At the r2SCAN level, Fe6CoGe (P4/mmm) shows a shear modulus of 67.7 GPa, a Young's modulus of 178 GPa, a Poisson ratio of 0.32, a density of 8.14 g/cm³, a hydrostatic bulk modulus of 159 GPa and a universal anisotropy index of 3.6.